r2SCAN gives the Ni13Pd4PtIn6N4 (100) surface (Pmm2) (spin polarization neglected) a surface formation energy of 1.34 J m-2.